First-principles data

PET-OMat-S (machine-learned potential) gives Fe9Al2In (space group P-3m1) a conventional cell volume of 153.2 Å³, a number of atoms in the cell of 12 and a volume per atom of 12.76 Å³.
DFT-PBEsol predicts that orthorhombic Co2Nb (space group Cmcm, orthorhombic) has a conventional cell volume (24 atoms) of 294.1 Å³.
DFT (LDA) gives CuAu-type CuInS2 a conventional cell volume of 80.55 Å³, a number of atoms in the cell of 4 and a volume per atom of 20.14 Å³.
DFT-r2SCAN gives monoclinic MgSe2Sn (space group C2/m, monoclinic) a conventional cell volume (16 atoms) of 386.3 Å³.
DFT-r2SCAN gives Pd3Au4 (space group Immm) a conventional cell volume of 229.1 Å³, a number of formula units Z of 2 and a volume per atom of 16.36 Å³.
DFT-r2SCAN predicts that orthorhombic La2O7SSc2Sr2 (space group Cmmm, orthorhombic) has a conventional cell volume (56 atoms) of 901.6 Å³.
r2SCAN+U gives monoclinic Ca2CrO6Ti (space group P21/c, monoclinic) a conventional cell volume (Z = 2) of 216.8 Å³.
DFT-PBEsol predicts that thortveitite-type As2Mg2O7 (space group C2/m, monoclinic) has a conventional cell volume of 260.8 Å³ and a number of atoms in the cell of 22.
r2SCAN+rVV10 gives cubic CuH6LiSr2 (space group Fm-3m, cubic) a conventional cell volume (40 atoms) of 425.6 Å³.
DFT-PBE gives orthorhombic Cl2OSr2 (space group Cmmm, orthorhombic) a conventional cell volume of 245.9 Å³ and a number of formula units Z of 2.
DFT-r2SCAN predicts that orthorhombic CaMgSi (space group Pnma, orthorhombic) has a conventional cell volume (12 atoms) of 273.6 Å³.
SCAN gives ZrAg2In (space group F-43m) a conventional cell volume of 308.1 Å³, a number of atoms in the cell of 16 and a volume per atom of 19.26 Å³.
r2SCAN+rVV10 gives monoclinic AuCl (space group P21/m, monoclinic) a conventional cell volume of 290.3 Å³ and a number of formula units Z of 6.
r2SCAN+rVV10 predicts that orthorhombic AlBiSe3 (space group Ama2, orthorhombic) has a conventional cell volume (Z = 4) of 583.6 Å³ and a volume per atom of 29.18 Å³.
DFT-PBEsol predicts that hexagonal O11SrTa4 (space group P6322, hexagonal) has a conventional cell volume of 417.4 Å³ and a number of formula units Z of 2.
optB86b-vdW predicts that ScSe3 (space group P21/m) has a conventional cell volume of 185.2 Å³ and a number of atoms in the cell of 8.